Computed values

Formula  Space group  Case  Theory  Remark  Result  experimental value
R-3m Ba3Nb2O8(01-12) on I-42d CuGaS2(101)  -  -  r2SCAN+rVV10  -  W_sep 0.904 J/m^2; closest atomic contact across the interface 1.84 Å; interface dipole Δ -1.69 eV  -
monoclinic CsLaCoO₄  P2₁/m  -  r2SCAN+U  -  electron density-of-states effective mass 15 m_0; conduction-band effective DOS at room temperature 1.4e+21 per cm³; ΔE to next CB (same spin) 0.00 eV; hole effective mass mp* 49 m_0; mh* (DOS) 20 m_0; effective density of states in the valence band at room temperature 2.2e+21 per cm³  -
P63/mmc Er(0001) on Fm-3m HfO2(111)  -  -  r2SCAN+rVV10  this method failed a lab check: work of separation  W_sep 2.15 J/m^2  -
tetragonal Y₂NiMg  P4/mmm  -  HSE06  doubtful: it includes the strain energy of another functional's geometry  E_form -0.24 eV/atom  -
HfSnO4  Cmmm  at 7.5 GPa  sX-LDA  -  volume 11.3 A^3/atom  -
CuSc2AsS2  I-4m2  -  N12  -  wavenumber of the lowest-lying optical phonon at the Brillouin zone centre (negative if imaginary) 31.26 cm^-1  -
cubic TiRh₂Al  Fm3̄m  in the TiCo₂Al lattice  PBEsol  -  elastic tensor component C44 167.0 GPa; Poisson's ratio νH in the Hill approximation 0.424  -
SrYMgCoO6  Pc  -  r2SCAN  -  E_form -2.50 eV/atom  -
triclinic Ca₃Mn₂W₂O₁₂  P1  -  r2SCAN+U  -  E_above_hull 81 meV per atom; crystallographic density Dx 5.81 g/cc  -
tetragonal Ta₂VMo₃  P4/mmm  -  PET-OMat-S (machine-learned potential)  -  elastic tensor component C44 33.25 GPa; Poisson's ratio νH in the Hill approximation 0.391; longitudinal sound speed in the polycrystalline material 4.882 km/s; S-wave velocity of the polycrystalline material 2.064 km/s; Debye temperature derived from elastic moduli 275.2 K  -
monoclinic Ba₂MgGa₂As₄  C2/m  -  r2SCAN+rVV10  may be too low, without LO-TO splitting  frequency of the highest phonon mode 290 cm^-1  -
Cu2ZnSiS2Se2  Fmm2  at 4 GPa  SevenNet-l3i5 (machine-learned potential)  -  wavenumber of the lowest-lying optical phonon at the Brillouin zone centre (negative if imaginary) 60.13 cm^-1  -
CaPt2Si2  I4/mmm  -  r2SCAN  -  closest Si–Si contact distance 2.42 Å; minimum Pt–Si interatomic distance 2.45 Å; minimum Ca–Si interatomic distance 3.21 Å  -
K2Cu3Br5  C2/m  -  PBEsol  -  calculated direct band gap 1.453 eV  -
TiSi2-type titanium digermanide  -  +3% uniaxial deformation along [100], cell otherwise fixed  HISS+SOC  -  calculated E_gap 0.00 eV  unstrained TiGe2 (Fddd): band gap 0 eV (metallic, no gap)
P21/m ZrSe3(001) on P4mm BaTiO3(100), fit 2  -  -  r2SCAN+rVV10  -  W_sep 0.479 J/m^2; closest atomic contact across the interface 3.39 Å  -
monoclinic V₂MoF₈  C2/m  at T = 600 K  r2SCAN+U  -  cutoff frequency for 50% of the phonon heat transport in 100 nm grains 70 cm^-1; cutoff frequency for 90% of the phonon heat transport in 100 nm grains 269 cm^-1  -
Fdd2 Sr3As4(010) on P42/mnm SnO2(101)  -  -  r2SCAN+rVV10  -  W_sep 1.35 J/m^2; closest atomic contact across the interface 2.36 Å; interface dipole Δ -2.05 eV  -
cubic Ra₂YbSbO₆  Fm3̄m  -  HSE06  -  calculated E_gap 4.51 eV  -
tetragonal LiCa₂NSe  P4/mmm  -  r2SCAN  -  minimum Li–N interatomic distance 2.00 Å; minimum Ca–N interatomic distance 2.40 Å; minimum Ca–Se interatomic distance 3.13 Å  -
trigonal NaLaSe₂  P3̄m1  -  PET-OMAD-S (machine-learned potential)  -  wavenumber of the lowest-lying optical phonon at the Brillouin zone centre (negative if imaginary) 75.47 cm^-1; directionally averaged lattice thermal conductivity κL at room temperature 1.222 W/m·K; 300 K lattice thermal conductivity (LTC) transverse to the c axis 1.337 W/m·K; c-axis component of the lattice thermal conductivity tensor at room temperature 0.994 W/m·K; Tr(κL)/3 at room temperature with zero isotopic mass variance 1.226 W/m·K  -
orthorhombic YZn₂  Imma  -  r2SCAN  -  crystallographic density Dx 6.17 g/cc; ΔE vs. competing phases -50 meV per atom; E_coh per atom 2.81 eV/atom; electronic density of states at the Fermi level N(EF) 0.52 per eV per atom  -
Cu3Au-type TiIr₃  -  -  r2SCAN  -  G 184 GPa; Young modulus 463 GPa; Poisson coefficient 0.26; crystallographic density Dx 18.2 g/cc; inverse volume compressibility 320 GPa; A^U 0.74  -
triclinic C₁₄H₁₃IN₂O₃  P1̄  -  r2SCAN+rVV10  -  effective mass of holes at an angle of 4° to [101] 1.9 m_0; effective mass of holes at an angle of 11° to [101̄] 7.4 m_0; hole effective mass at 2° from the normal to the ac plane 43 m_0  -